Computed values

PBEsol run on tetragonal AgMgZn (I4mm), with the lattice vectors of MgRhZn finished: basal-plane ρλ = 9.030 10⁻¹⁶ Ω m², ρ0 × λ (∥ c) = 12.61 10⁻¹⁶ Ω m²
r²SCAN run on hexagonal PdRh (P-6m2) (remark: doubtful: a missing or small moment may come from starting with too little spin, or none) finished: basal-plane ρλ = 5.492 10⁻¹⁶ Ω m², ρ0 × λ (∥ c) = 4.192 10⁻¹⁶ Ω m²
PBEsol run on CaPdP (P63/mmc) finished: basal-plane ρλ = 9.697 10⁻¹⁶ Ω m², ρ0 × λ (∥ c) = 35.36 10⁻¹⁶ Ω m², Poisson's ratio (Hill) = 0.325, polycrystalline P-wave velocity = 5.172 km s⁻¹, polycrystalline shear wave velocity = 2.632 km s⁻¹, ΘD (elastic) = 326.6 K
PBEsol run on rhombohedral InPd5 (R32) finished: basal-plane ρλ = 9.003 10⁻¹⁶ Ω m², ρ0 × λ (∥ c) = 18.48 10⁻¹⁶ Ω m², Poisson's ratio (Hill) = 0.367, polycrystalline P-wave velocity = 4.651 km s⁻¹, polycrystalline shear wave velocity = 2.130 km s⁻¹, ΘD (elastic) = 288.1 K